DFT (LDA) run on In3BN4 (P-43m) finished: formation energy per atom = -0.23 eV per atom
DFT (r2SCAN) run on Cu3PdSr2 (P6/mmm) finished: volume = 22.2 A^3/atom